When SnSbTe$_{3}$ (space group P2$_{1}$/m) is calculated with vdW-DF-cx, the magnetic moment per formula unit is 0.00 μB.

When Ca5Sb3 (space group P63/mcm) is calculated with r²SCAN+rVV10 (remark: the magnetic order is undecided), the magnetic moment per formula unit is 0.94 μB.

When CaPdCu (space group Imma) is calculated with r2SCAN meta-GGA, the magnetic moment per formula unit is 0.00 μB.

We ran r2SCAN meta-GGA on Li2S2 (space group P42/mnm) and found that its magnetic moment per formula unit is 0.00 μB.

We ran BEEF-vdW on ScCo$_{4}$Sb$_{2}$ (space group P4$_{2}$/mnm) and found that its magnetic moment per formula unit is 4.44 μB.

When Ti$_{4}$AlB$_{5}$ (space group Cmcm) is calculated with DFT-LDA, the magnetic moment per formula unit is 0.00 μB.

We ran r2SCAN meta-GGA on MnFePtNi9 (space group P4mm) (remark: another spin order may be lower) and found that its magnetic moment per formula unit is 13.17 μB.

We ran r²SCAN+U on Ca$_{8}$ZnBeFe$_{6}$Si$_{16}$O$_{48}$ (space group C2) (remark: the magnetic order is undecided) and found that its magnetic moment per formula unit is 8.0 μB.

When HfVTi$_{2}$O$_{8}$ (space group Cmmm) is calculated with DFT (PBE) (remark: another spin order may be lower), the magnetic moment per formula unit is 1.00 μB.

We ran DFT (PBEsol) on Y$_{2}$GaAs (space group Cmcm) and found that its magnetic moment per formula unit is 0.00 μB.

When calcite-type AlBO$_{3}$ is calculated with r²SCAN0, the magnetic moment per formula unit is 0.00 μB.

When La2Re3O9 (space group I23) is calculated with HSE06 hybrid DFT, the magnetic moment per formula unit is 0.00 μB.

When Cu$_{4}$MnTe$_{4}$ (space group I-42m) is calculated with DFT-LDA, the magnetic moment per formula unit is 3.30 μB.

We ran DFT (PBE) on V$_{2}$P (space group Pnma) and found that its magnetic moment per formula unit is 0.00 μB.

We ran DFT (PBEsol) on Fe$_{2}$Co$_{3}$Pt (space group Cmmm) (remark: another spin order may be lower) and found that its magnetic moment per formula unit is 10.89 μB.

When ZrRu$_{2}$Au (space group P4/mmm) is calculated with r2SCAN meta-GGA, the magnetic moment per formula unit is 0.00 μB.